DFT results

C1 Te2 Ti2 (P-3m1) by r2SCAN+rVV10 → Ti 3d partial density of states at the Fermi level per eV per Ti atom 1.16, C 2p partial density of states at the Fermi level per eV per C atom 0.23, Te 5s partial density of states at the Fermi level per eV per Te atom 0.009, Te 5p partial density of states at the Fermi level per eV per Te atom 0.76
Cu2 Hf1 Pd1 (Pmmn) by r2SCAN meta-GGA → Hf 5d partial density of states at the Fermi level per eV per Hf atom 0.73, Pd 4d partial density of states at the Fermi level per eV per Pd atom 0.15, Cu 3d partial density of states at the Fermi level per eV per Cu atom 0.099
Fe4 Pt1 Ti1 (F-43m) by r2SCAN meta-GGA → Ti 3d partial density of states at the Fermi level per eV per Ti atom 1.30, Fe 3d partial density of states at the Fermi level per eV per Fe atom 0.78, Pt 5d partial density of states at the Fermi level per eV per Pt atom 0.59
Ga3 Ru4 Ti2 (P-3m1) by r2SCAN meta-GGA → Ti 3d partial density of states at the Fermi level per eV per Ti atom 0.18, Ru 4d partial density of states at the Fermi level per eV per Ru atom 0.33, Ga 4s partial density of states at the Fermi level per eV per Ga atom 0.038, Ga 4p partial density of states at the Fermi level per eV per Ga atom 0.093